{"formula": "PbFrSb", "sg": "C2/m", "xc": "r²SCAN+rVV10", "DOS(EF) (with SOC) [per eV per atom]": 0.13}
{"formula": "pyrochlore Sn2Tm2O7", "case": "calculated at 300 K", "xc": "DFT-r2SCAN", "percentage ratio of third-order to harmonic forces under classical thermal sampling": 13, "four-phonon share of heat-carrying phonon scattering in per cent": 19, "percentage of lattice thermal conductivity from wave-like tunnelling": 22}
{"formula": "InAuHf", "sg": "F-43m", "xc": "DFT-r2SCAN", "position of the strongest Raman peak [cm^-1]": 138, "percent area of the most intense Raman band": 99, "scattering efficiency of the strongest Raman line [×10⁻⁹ per cm per sr]": 11000, "Raman efficiency (total) [×10⁻⁹ per cm per sr]": 11000, "isotropic average of the electronic dielectric tensor": 18.83}
{"formula": "YPdPtAl", "sg": "P63mc", "xc": "DFT-r2SCAN", "real part of the dielectric function at 633 nm": -6.4, "absorptive part ε2 of the complex permittivity for 633 nm light": 9.7}